Computed values

r2SCAN+U+rVV10 run on monoclinic KFe(HAsO4)(H2AsO4)2·H2O (Pc) finished: cell volume per atom = 11.0 A^3/atom
DFT-r2SCAN run on BaHfGe2O7 (C2) finished: cell volume per atom = 14.4 A^3/atom
DFT-r2SCAN run on hexagonal PdPt4La (P6/mmm) finished: cell volume per atom = 18.6 A^3/atom
optB88-vdW run on orthorhombic SnBa2Ge (Amm2) finished: cell volume per atom = 37.8 A^3/atom
TM run on tetragonal PdRh2Si2 (P4/mbm) finished: cell volume per atom = 13.3 A^3/atom
DFT-HSE06 run on Cs2MoF5 (P4/mmm) (remark: not the ground state) finished: cell volume per atom = 23.8 A^3/atom
MACE-MPA-0 (machine-learned potential) run on rhombohedral In2ScYN4 (R3m), (0001) biaxial strain, ε = +3% finished: cell volume per atom = 13.7 A^3/atom
WC run on rhombohedral RuNb2Ti2 (R-3m) finished: cell volume per atom = 16.1 A^3/atom
DFT-r2SCAN run on orthorhombic Ga3CuTi2 (Fmmm) finished: cell volume per atom = 14.8 A^3/atom
rVV10 run on Ni2PtSe6 (R-3) finished: cell volume per atom = 19.9 A^3/atom
r2SCAN+U run on monoclinic CoNiLa3SrO8 (Pm) finished: cell volume per atom = 13.3 A^3/atom
DFT-HSE06 run on hexagonal Zn3LuAs3 (P6_3/mmc) finished: cell volume per atom = 21.3 A^3/atom